We ran DFT (r2SCAN) on a neutral O vacancy in Li5Cu2Ni3O10 (space group P-1) and found that its net magnetic moment of the vacancy supercell relative to the pristine supercell is 4 μB.